{"formula": "orthorhombic CuMgGeO4", "sg": "Imma", "xc": "r²SCAN+U", "magnetic moment [μB per formula unit]": 0.00}
{"formula": "1T-Li2NiO2", "xc": "N12", "remark": "other calculations of this phase find no net moment", "magnetic moment per formula unit [μB]": 2.0}
{"formula": "Th2S3-type Ti2O3", "xc": "r²SCANh", "magnetic moment [μB per formula unit]": 0.00}
{"formula": "Ag3Se4Cl", "sg": "R3m", "xc": "r²SCAN+rVV10", "net moment [μB per formula unit]": 0.00}
{"formula": "In2Bi", "sg": "P63/mmc", "xc": "GGA-PBEsol", "magnetic moment [μB/formula unit]": 0.00}
{"formula": "monoclinic Sc3Co2Ga7", "sg": "P2/m", "xc": "r2SCAN meta-GGA", "net magnetic moment [μB per formula unit]": 0.00}
{"formula": "L12 VNi3", "sg": "Pm-3m", "xc": "DFT-LDA", "remark": "other calculations of this phase find no net moment", "net magnetic moment [μB per formula unit]": 1.09}
{"formula": "Heusler Co2MnSb", "sg": "Fm-3m", "xc": "r2SCAN meta-GGA", "total magnetic moment [μB per formula unit]": 6.0}
{"formula": "tetragonal LiMgAs", "sg": "P4/nmm", "xc": "r²SCAN+rVV10", "total spin moment per formula unit [μB]": 0.00}
{"formula": "Mn2InWO6", "sg": "P1", "xc": "r²SCAN+U", "magnetic moment [μB/formula unit]": 0.00}
{"formula": "trigonal Bi2AsTe2SI3", "sg": "P3m1", "xc": "rev-vdW-DF2", "total magnetic moment per formula unit [μB]": 0.00}
{"formula": "rhombohedral Sc2SbSe", "sg": "R-3m", "xc": "r2SCAN meta-GGA", "net magnetic moment [μB/formula unit]": 0.00}
{"formula": "hexagonal MnCoGe", "sg": "P6_3/mmc", "xc": "HSEsol", "net magnetic moment [μB/formula unit]": 4.46}
{"formula": "monoclinic CrS", "xc": "r2SCAN meta-GGA", "net moment [μB/formula unit]": 0.00}
{"formula": "orthorhombic MnFePdNi5", "sg": "Pmm2", "xc": "BLYP", "remark": "another spin order may be lower", "net moment [μB/formula unit]": 9.49}
{"formula": "orthorhombic IrPt2", "sg": "Cmcm", "xc": "r2SCAN meta-GGA", "net moment [μB per formula unit]": 0.00}
{"formula": "orthorhombic ThAsTe2", "sg": "Cmcm", "xc": "r²SCAN+rVV10", "total spin moment per formula unit [μB]": 0.00}
{"formula": "tetragonal Fe2B", "sg": "I4/mcm", "xc": "HISS", "total magnetic moment [μB per formula unit]": 5.19}
{"formula": "ZrMnPd6", "sg": "P4/mmm", "xc": "GGA-PBEsol", "remark": "other calculations of this phase find no net moment", "total magnetic moment [μB/formula unit]": 4.18}
{"formula": "tetragonal Cd4AsPBr2", "sg": "I-42m", "xc": "r²SCAN+rVV10", "total magnetic moment [μB/formula unit]": 0.00}
{"formula": "Cs2CaF4", "sg": "I4/mmm", "xc": "r2SCAN meta-GGA", "magnetic moment [μB/formula unit]": 0.00}
{"formula": "CsZnP", "sg": "P63/mmc", "xc": "r²SCAN+rVV10", "total spin moment per formula unit [μB]": 0.00}
{"formula": "CoAg", "sg": "Pm-3m", "xc": "GGA-PBE", "remark": "another spin order may be lower", "net magnetic moment [μB per formula unit]": 1.69}
{"formula": "trigonal Co2Pt5B2", "sg": "P-3m1", "xc": "DFT-LDA", "remark": "the magnetic order is undecided", "total spin moment [μB/formula unit]": 0.00}
{"formula": "L12 FeNi3", "sg": "Pm-3m", "xc": "r2SCAN meta-GGA", "magnetic moment per formula unit [μB]": 5.3}
{"formula": "hexagonal Hf2Se", "sg": "P6_3/mmc", "xc": "r2SCAN meta-GGA", "total magnetic moment per formula unit [μB]": 0.00}
{"formula": "monoclinic TaVSi3C5", "sg": "Cm", "xc": "r2SCAN meta-GGA", "remark": "another spin order may be lower", "net moment [μB/formula unit]": 0.68}
{"formula": "tetragonal Mg3ZnS4", "sg": "I-42m", "xc": "r2SCAN meta-GGA", "magnetic moment [μB/formula unit]": 0.00}
{"formula": "triclinic AgNi7Ta16O48", "sg": "P-1", "xc": "r²SCAN+U", "remark": "the magnetic order is undecided", "magnetic moment [μB/formula unit]": 1.00}
{"formula": "rhombohedral Ba2Nd7P6", "sg": "R-3m", "xc": "GGA-PBEsol", "remark": "4f moments left out", "net magnetic moment [μB per formula unit]": 0.00}
{"formula": "tetragonal Na2FeGeS4", "sg": "I-4", "xc": "r2SCAN meta-GGA", "magnetic moment [μB/formula unit]": 4.0}
{"formula": "monoclinic PmCl2F", "sg": "C2/c", "xc": "r2SCAN meta-GGA", "remark": "4f moments left out", "magnetic moment [μB per formula unit]": 0.00}